Calculated properties

Task: estimate the DFT-PBE result for Fe3Co2 (Pnma).
Answer: cell volume 230.8 Å³ and number of formula units Z 4

Task: estimate the MACE-MPA-0 (machine-learned potential) result for Pd3Mn2Fe2 (R3m, No. 160) (remark: not the ground state).
Answer: unit-cell volume (hexagonal axes, Z = 3) 294.9 Å³

Task: estimate the DFT-HSE06 result for WTa3C4 (C2/m, No. 12).
Answer: cell volume V (Z = 2) 172.8 Å³

Task: estimate the PET-OMat-S (machine-learned potential) result for In3MgCaSr3 (R3m, No. 160).
Answer: cell volume V (hexagonal axes, Z = 3) 795.0 Å³

Q: What does MACE-MPA-0 (machine-learned potential) give for InPdIr (C2/m, No. 12)?
A: The cell volume V (Z = 4) is 198.2 Å³.

Task: estimate the DFT-PBEsol result for GaRuMnTa (F-43m, No. 216).
Answer: cell volume V (16 atoms) 219.8 Å³ and volume per atom 13.74 Å³

Task: estimate the PET-MAD-S 1.6 (machine-learned potential) result for AuBa (Pnma, No. 62).
Answer: cell volume V 265.4 Å³, number of formula units Z 4 and volume per atom 33.18 Å³

Task: estimate the Stillinger-Weber (force field) result for HgZn6Te7 (R3m, No. 160).
Answer: volume of the conventional unit cell (hexagonal axes, Z = 3) 1222 Å³ and volume per atom 29.09 Å³

Task: estimate the DFT-r2SCAN result for strontium metatantalate (P-31m, No. 162).
Answer: unit cell volume (Z = 1) 130.4 Å³

Task: estimate the DFT-r2SCAN result for Pd5Ba (P6/mmm, No. 191).
Answer: cell volume 116.0 Å³ and number of atoms in the cell 6

Q: What does DFT-r2SCAN give for MnWTa2 (Pmma, No. 51)?
A: The unit-cell volume (8 atoms) is 124.5 Å³.

Q: What does MEAM (force field) give for Cu2Co3 (Immm, No. 71)?
A: The volume of the unit cell is 115.7 Å³ and the number of formula units Z is 2.

Q: What does r2SCAN+rVV10 give for SnSrSe2 (Pmm2, No. 25)?
A: The cell volume is 116.3 Å³ and the number of formula units Z is 1.

Q: What does MACE-MPA-0 (machine-learned potential) give for Fe3Pb (Fm-3m)?
A: The unit cell volume (16 atoms) is 235.4 Å³.

Task: estimate the r2SCAN+U result for MoMnKF6 (Pmmm, No. 47).
Answer: cell volume V 145.3 Å³ and number of atoms in the cell 9

Task: estimate the DFT-r2SCAN result for Zn5O4F2 (Pnnm, No. 58).
Answer: volume of the conventional unit cell (22 atoms) 253.4 Å³